At the MS1 level, Ti2NbV2Fe in C2/m shows a volume per atom of 15.0 Å³/atom.